Calculated properties

formula & symmetry & theory & result \\
\hline
BaCuScTe3 & Cmcm & r²SCAN & volume of the unit cell (24 atoms) 710.2 Å³ \\
CO2-III & Cmce & PET-MAD-S 1.6+D3(BJ) (machine-learned potential) & volume of the unit cell 169.8 Å³; number of atoms in the cell 12 \\
Ca3Mg & P63/mmc & GGA-PBEsol & conventional cell volume 280.3 Å³; number of formula units Z 2 \\
TiSiSe & I4/mmm & r²SCAN+rVV10 & unit cell volume 209.2 Å³; number of atoms in the cell 12; volume per atom 17.43 Å³ \\